| Compound | Space group | Method | Remark | Result |
|---|---|---|---|---|
| A15 Zr3Sn | - | r2SCAN | - | maximum atomic magnetic moment μ_max 0.17 Bohr magnetons; saturation magnetisation μ_0M_s 0.13 T; magnitude of the spin polarization at the Fermi level 17 %; lowest energy among non-FM spin configurations, referenced to FM 7 meV per magnetic atom |
| Yb2U7O3N6 | I4/mmm | r2SCAN | the magnetic order is undecided | maximum atomic magnetic moment μ_max 1.65 Bohr magnetons; saturation magnetisation μ_0M_s 0.00 T; magnitude of the spin polarization at the Fermi level 0.0 %; lowest energy among non-FM spin configurations, referenced to FM -2 meV per magnetic atom |
| NbVB4 | Immm | r2SCAN | - | maximum atomic magnetic moment μ_max 0.73 Bohr magnetons; saturation magnetisation μ_0M_s 0.00 T; magnitude of the spin polarization at the Fermi level 0.0 %; lowest energy among non-FM spin configurations, referenced to FM -14 meV per magnetic atom |
| NaPr2RuO6 | P21/c | r2SCAN | 4f moments left out | maximum atomic magnetic moment μ_max 1.59 Bohr magnetons; saturation magnetisation μ_0M_s 0.00 T; lowest energy among non-FM spin configurations, referenced to FM -10 meV per magnetic atom |
| Ba2AlRuO6 | Fm-3m | r2SCAN | - | maximum atomic magnetic moment μ_max 1.49 Bohr magnetons; saturation magnetisation μ_0M_s 0.00 T; lowest energy among non-FM spin configurations, referenced to FM -57 meV per magnetic atom |
| LiNi2FeO4 | Cmmm | r²SCAN+U | - | maximum atomic magnetic moment μ_max 4.00 Bohr magnetons; saturation magnetisation μ_0M_s 0.80 T; lowest energy among non-FM spin configurations, referenced to FM -66 meV per magnetic atom |
| LaVSb3 | Pbcm | r2SCAN | - | maximum atomic magnetic moment μ_max 2.09 Bohr magnetons; saturation magnetisation μ_0M_s 0.00 T; magnitude of the spin polarization at the Fermi level 0.0 %; lowest energy among non-FM spin configurations, referenced to FM -68 meV per magnetic atom |
| PbEuSe2 | R-3m | r²SCAN+rVV10 | the magnetic order is undecided | maximum atomic magnetic moment μ_max 6.85 Bohr magnetons; saturation magnetisation μ_0M_s 0.70 T; lowest energy among non-FM spin configurations, referenced to FM 1 meV per magnetic atom |